When CaUSi2O7 (C2, no. 5) is calculated with r2SCAN+U shifted to the HSE06 gap, the onset of direct absorption at 1 per μm is 3.50 eV, the calculated onset above band gap is 0.10 eV, the onset of direct absorption at 10 per μm is 5.99 eV, the direct absorption at 589 nm is 0.00 per μm and the efficiency of an ideal solar cell 0.5 μm thick by direct absorption is 0.8 %. When C6H5F (P43212) is calculated with r2SCAN+rVV10 shifted to the HSE06 gap, the onset of direct absorption at 1 per μm is 5.39 eV, the calculated onset above band gap is 0.04 eV, the onset of direct absorption at 10 per μm is 5.41 eV, the direct absorption at 589 nm is 0.00 per μm and the efficiency of an ideal solar cell 0.5 μm thick by direct absorption is 0.0 %. We ran r2SCAN+rVV10 shifted to the HSE06 gap on CaSn3Br8 (R-3m, no. 166) and found that its onset of direct absorption at 1 per μm is 3.23 eV, its calculated onset above band gap is 0.22 eV, its onset of direct absorption at 10 per μm is 3.63 eV, its direct absorption at 589 nm is 0.00 per μm and its efficiency of an ideal solar cell 0.5 μm thick by direct absorption is 2.4 %. We ran r2SCAN shifted to the HSE06 gap on KNaGdTaO5 (P4/nmm, no. 129) and found that its onset of direct absorption at 1 per μm is 6.08 eV, its calculated onset above band gap is 1.22 eV, its onset of direct absorption at 10 per μm is 6.38 eV, its direct absorption at 589 nm is 0.00 per μm and its efficiency of an ideal solar cell 0.5 μm thick by direct absorption is 0.0 %. When TlCrF4 (C2/c, no. 15) is calculated with r2SCAN+U shifted to the HSE06 gap, the onset of direct absorption at 1 per μm is 5.24 eV, the calculated onset above band gap is 0.73 eV, the onset of direct absorption at 10 per μm is 5.89 eV, the direct absorption at 589 nm is 0.00 per μm and the efficiency of an ideal solar cell 0.5 μm thick by direct absorption is 0.0 %. When NaLi2PS4 (I-42m, no. 121) is calculated with r2SCAN shifted to the HSE06 gap, the onset of direct absorption at 1 per μm is 4.39 eV, the calculated onset above band gap is 0.81 eV, the onset of direct absorption at 10 per μm is 5.26 eV, the direct absorption at 589 nm is 0.00 per μm and the efficiency of an ideal solar cell 0.5 μm thick by direct absorption is 0.0 %. We ran r2SCAN shifted to the HSE06 gap on Ba3As2O6 (P-1, no. 2) and found that its onset of direct absorption at 1 per μm is 4.71 eV, its calculated onset above band gap is 0.12 eV, its onset of direct absorption at 10 per μm is 5.09 eV, its direct absorption at 589 nm is 0.00 per μm and its efficiency of an ideal solar cell 0.5 μm thick by direct absorption is 0.0 %. We ran r2SCAN+rVV10 shifted to the HSE06 gap on C6H8BrNO (P21/c, no. 14) and found that its onset of direct absorption at 1 per μm is 4.96 eV, its calculated onset above band gap is 0.20 eV, its onset of direct absorption at 10 per μm is 5.01 eV, its direct absorption at 589 nm is 0.00 per μm and its efficiency of an ideal solar cell 0.5 μm thick by direct absorption is 0.0 %. When Li3AtCl2 (Imm2, no. 44) is calculated with r2SCAN shifted to the HSE06 gap + spin-orbit coupling, the onset of direct absorption at 1 per μm is 3.91 eV, the calculated onset above band gap is 0.13 eV, the onset of direct absorption at 10 per μm is 5.05 eV, the direct absorption at 589 nm is 0.00 per μm and the efficiency of an ideal solar cell 0.5 μm thick by direct absorption is 0.2 %. We ran r2SCAN+rVV10 shifted to the HSE06 gap on SrGa2I4 (C2/m, no. 12) and found that its onset of direct absorption at 1 per μm is 3.35 eV, its calculated onset above band gap is 0.33 eV, its onset of direct absorption at 10 per μm is 3.80 eV, its direct absorption at 589 nm is 0.00 per μm and its efficiency of an ideal solar cell 0.5 μm thick by direct absorption is 2.5 %. We ran r2SCAN+rVV10 shifted to the HSE06 gap on Cs3BaSr2Cl9 (P-3m1, no. 164) and found that its onset of direct absorption at 1 per μm is 6.43 eV, its calculated onset above band gap is 0.21 eV, its onset of direct absorption at 10 per μm is 7.28 eV, its direct absorption at 589 nm is 0.00 per μm and its efficiency of an ideal solar cell 0.5 μm thick by direct absorption is 0.0 %. We ran r2SCAN+rVV10 shifted to the HSE06 gap on CuMg3Cl8 (C2/m, no. 12) and found that its onset of direct absorption at 1 per μm is 2.78 eV, its calculated onset above band gap is 0.02 eV, its direct absorption at 589 nm is 0.00 per μm and its efficiency of an ideal solar cell 0.5 μm thick by direct absorption is 6.0 %.